Computed values

## Sr3PtZn3 (C2/m, no. 12)
r2SCAN results
total magnetic moment: 0.00 μB/formula unit

## TiNi2Zn (Fm-3m)
r2SCAN results
total magnetic moment: 0.00 μB/formula unit

## U4BeSi3 (Pmm2, no. 25)
r2SCAN results
total magnetic moment: 0.00 μB/formula unit

## Sc2Fe17 (R-3m, no. 166)
r2SCAN results
total magnetic moment: 40.20 μB/formula unit

## Ni2Te3O8 (C2/c)
r²SCAN+rVV10 results
total magnetic moment: 0.00 μB/formula unit

## Na2Co3F8 (R-3m, no. 166)
PBEsol results
remark: another spin order may be lower
total magnetic moment: 9.00 μB/formula unit

## KNaCu4S4 (P2/m)
rev-vdW-DF2 results
total magnetic moment: 0.00 μB/formula unit

## AuI2Cl (C2/m, no. 12)
r²SCAN+rVV10 results
total magnetic moment: 0.00 μB/formula unit

## vacancy-ordered double perovskite Cs2MoCl6
r2SCAN results
total magnetic moment: 2.00 μB/formula unit

## SrLa2Al2VO9 (I4/mmm, no. 139)
HSE06 results
remark: the magnetic order is undecided
total magnetic moment: 1.00 μB/formula unit

## Cu4FeSi2S7 (C2, no. 5)
PBEsol results
remark: not the ground state
total magnetic moment: 4.00 μB/formula unit

## half-Heusler TiRuSb (F-43m)
PBE results
total magnetic moment: 0.00 μB/formula unit

## Sc3P (Cmcm)
r2SCAN results
total magnetic moment: 0.00 μB/formula unit

## Fe3CoNi4B4 (Amm2, no. 38)
LAK results
remark: another spin order may be lower
total magnetic moment: 9.81 μB/formula unit

## Hg2Co2O7 (Fd-3m, no. 227)
r2SCAN results
remark: the magnetic order is undecided
total magnetic moment: 4.00 μB/formula unit

## SmCsSe2 (R-3m, no. 166)
HISS results
remark: other calculations of this phase find no net moment
total magnetic moment: 5.0 μB/formula unit

## NaSr3SiS3 (P-1, no. 2)
r2SCAN results
total magnetic moment: 0.00 μB/formula unit

## Mg2Al2Si6C7O3 (P-3m1, no. 164)
r²SCAN+rVV10 results
total magnetic moment: 0.00 μB/formula unit

## Cs3MgInSn3 (Pmn2_1, no. 31)
r2SCAN results
total magnetic moment: 0.00 μB/formula unit

## Fe2Rh8Zn2Sn3Pb (I4/mmm)
HSE06 results
remark: another spin order may be lower
total magnetic moment: 8.71 μB/formula unit

## MnFeTi3O8 (Cm, no. 8)
PBEsol results
remark: not the ground state
total magnetic moment: 9.00 μB/formula unit

## Mn3Cr5Co (Imm2, no. 44)
r2SCAN results
remark: doubtful; another spin order may be lower
total magnetic moment: 8.42 μB/formula unit

## Ba2CrNbO6 (Fm-3m, no. 225)
HSE06 results
remark: not the ground state
total magnetic moment: 3.0 μB/formula unit

## Au4PCl (I4_1/amd, no. 141)
r²SCAN+rVV10 results
total magnetic moment: 0.00 μB/formula unit

## PrTiN2 (Pmmn)
r2SCAN results
remark: 4f moments left out
total magnetic moment: 0.00 μB/formula unit

## Rh3Pb2S2 (R-3m, no. 166)
PBE results
total magnetic moment: 0.00 μB/formula unit

## Fe2CoRu5Ga8 (I4/mmm, no. 139)
PBEsol results
remark: another spin order may be lower
total magnetic moment: 2.69 μB/formula unit

## YMn3Ni2 (P6/mmm, no. 191)
r2SCAN results
remark: not the ground state
total magnetic moment: 11.05 μB/formula unit

## BaRuCoO6 (P-31m, no. 162)
HSE06 results
remark: another spin order may be lower
total magnetic moment: 1.56 μB/formula unit

## K2NiF4-type Sr2CrO4
LDA+U results
remark: other calculations of this phase find no net moment
total magnetic moment: 2.00 μB/formula unit

## antiperovskite Ti3TlC
r2SCAN results
total magnetic moment: 0.00 μB/formula unit

## TiPS3 (R-3, no. 148)
LDA results
total magnetic moment: 0.34 μB/formula unit